{"formula": "Zn₉Au₂Sc₃", "sg": "#71", "xc": "r2SCAN", "energy above hull [meV/atom]": 50, "cohesive energy [eV/atom]": 2.67, "states at Fermi level [per eV per atom]": 0.49, "unenhanced Sommerfeld coefficient [mJ/(mol K²)]": 16.1, "density [g/cm³]": 7.98, "formation energy with spin-orbit coupling [eV/atom]": -0.379}